Task: estimate the PBEsol result for Sn3Ge3S2Se2Te2 (Cm).
Answer: average bond length from Ge to its 3 closest atoms 2.703 angstrom and average bond length from Sn to its 3 closest atoms 2.859 angstrom